DFT results

r²SCAN predicts that RhPd₃As₂ (Ibam, no. 72) has a states at the Fermi level of 0.41 per eV per atom.